DFT results

Task: estimate the r²SCAN+rVV10 result for BiFeO3(11-20) with a SrTiO3(110) overlayer.
Answer: ideal work of separation 2.69 J m⁻², shortest interatomic distance across the interface 1.91 Å and interfacial dipole -0.47 eV

Task: estimate the r²SCAN+rVV10 result for ScAl3N4(010) [wurtzite (11-20)] with a HfSe3(10-1) overlayer.
Answer: ideal work of separation 0.78 J m⁻², shortest interatomic distance across the interface 2.07 Å and interfacial dipole 1.25 eV

Task: estimate the r²SCAN+rVV10 result for Pm-3n Cr3Si(100) on P4/mmm BaNb7O9(001).
Answer: ideal work of separation 2.02 J m⁻², shortest interatomic distance across the interface 1.88 Å and contact potential difference 1.15 eV

Q: What does r²SCAN+rVV10 give for Te(10-10) with a FePt(100) overlayer (remark: this method failed a lab check: work of separation)?
A: The ideal work of separation is 2.24 J m⁻².

Task: estimate the r²SCAN+rVV10 result for C2/c Pd5B2(100) on F-43m SiC(110) (remark: this method failed a lab check: work of separation).
Answer: ideal work of separation 2.77 J m⁻²

Q: What does r²SCAN+rVV10 give for a Pb(111)/Sr-terminated SrHfO3(101) stack (remark: this method failed a lab check: a work of adhesion's change between two substrates)?
A: The ideal work of separation is 0.54 J m⁻², the work of adhesion W_ad (at most 2γ_metal) is 0.54 J m⁻² and the equilibrium wetting angle θ_eq is 81 deg.

Task: estimate the r²SCAN+rVV10 result for LaCuO2(01-12) with a Cu2HgGeS4(001) overlayer.
Answer: ideal work of separation 0.60 J m⁻², shortest interatomic distance across the interface 1.95 Å and interfacial dipole 0.70 eV

Task: estimate the r²SCAN+rVV10 result for ZrSiO4(110) with a MgF2(100) overlayer, coincidence cell 2.
Answer: ideal work of separation 1.85 J m⁻², shortest interatomic distance across the interface 2.02 Å and interfacial dipole -0.174 eV

Task: estimate the r²SCAN+rVV10 result for Sr4As2O(101) with an Ag(111) overlayer, coincidence cell 3 (remark: this method failed a lab check: work of separation).
Answer: ideal work of separation 1.09 J m⁻²

Q: What does r²SCAN+rVV10 give for ZrS3(001) with a MgPd(110) overlayer (remark: this method failed a lab check: work of separation)?
A: The ideal work of separation is 1.30 J m⁻².

Task: estimate the r²SCAN+rVV10 result for Ag2GeS3(100) with a hexagonal CdS(11-20) overlayer.
Answer: ideal work of separation 0.77 J m⁻², shortest interatomic distance across the interface 2.50 Å and interfacial dipole 0.33 eV

Q: What does r²SCAN+rVV10 give for a Nb(110)/BaO-terminated BaTiO3(001) stack (remark: the interface didn't stay intact; this method failed a lab check: a work of adhesion's change between two substrates)?
A: The ideal work of separation is 1.10 J m⁻², the work of adhesion W_ad (at most 2γ_metal) is 1.10 J m⁻² and the equilibrium wetting angle θ_eq is 124 deg.

Task: estimate the r²SCAN+rVV10 result for RbBr(110) with an orthorhombic SrZrO3(001) overlayer.
Answer: ideal work of separation 0.618 J m⁻², shortest interatomic distance across the interface 2.65 Å and interfacial dipole 1.80 eV

Q: What does r²SCAN+rVV10 give for RuB2(100) with a HfMo2(111) overlayer?
A: The ideal work of separation is 5.29 J m⁻², the shortest interatomic distance across the interface is 2.17 Å and the contact potential difference is -2.04 eV.

Q: What does r²SCAN+rVV10 give for V(110) with a Pt3Te4(0001) overlayer?
A: The ideal work of separation is 2.34 J m⁻², the shortest interatomic distance across the interface is 2.58 Å and the contact potential difference is -0.252 eV.

Q: What does r²SCAN+rVV10 give for AlInP2(112) [zincblende (110)] with an AlAs(110) overlayer?
A: The ideal work of separation is 2.00 J m⁻², the shortest interatomic distance across the interface is 2.36 Å and the interfacial dipole is 0.0591 eV.